DFT results

When MgAl<sub>2</sub> (#141) is calculated with r2SCAN, the elastic constant C<sub>11</sub> is 104 GPa, the elastic constant C<sub>12</sub> is 53.5 GPa, the elastic constant C<sub>13</sub> is 49.0 GPa, the elastic constant C<sub>33</sub> is 98.5 GPa, the elastic constant C<sub>44</sub> is 36.3 GPa and the elastic constant C<sub>66</sub> is 42.7 GPa.

We ran r2SCAN+rVV10 on C11H9F2N3O2 (P21) and found that its ⟨V<sub>Bader</sub>⟩(C) is 9.4 Å^3, its ⟨V<sub>Bader</sub>⟩(H) is 6.0 Å^3, its ⟨V<sub>Bader</sub>⟩(O) is 16.8 Å^3, its ⟨V<sub>Bader</sub>⟩(N) is 12.2 Å^3 and its ⟨V<sub>Bader</sub>⟩(F) is 14.5 Å^3.